Calculated properties

Mn2GeTaSe6 (space group R-3)
functional: r2SCAN+rVV10
net moment: 0.00 μB/atom

A15 AuNb3
functional: r2SCAN+D4
net moment: 0.16 μB/atom

Cl8InTi2 (space group C2/m)
functional: r2SCAN+U+rVV10
net moment: 0.00 μB/atom

La2Rh4GaAs3 (space group P-4m2)
functional: r²SCAN
net moment: 0.00 μB/atom

In2NiS4 (space group I-4)
functional: GGA-PBEsol
net moment: 0.28 μB/atom

AmP7 (space group P2_1/c)
functional: r²SCAN
net moment: 0.00 μB/atom

SbSi2Ti8 (space group C2/m)
functional: r²SCAN
net moment: 0.00 μB/atom

MnPd5 (space group P-62m), applied [1-100]–[11-20] shear of +4.5%
functional: TM
remark: not the ground state
net moment: 0.85 μB/atom

Ba3Ca2 (space group Cmcm)
functional: r²SCAN
net moment: 0.02 μB/atom

Mn2O9P2Ra (space group C2)
functional: r2SCAN+U
net moment: 0.57 μB/atom

CaFeGeO6Sr (space group I-4m2)
functional: HSE
net moment: 0.40 μB/atom

LaSr (space group P4/nmm)
functional: r²SCAN
net moment: 0.00 μB/atom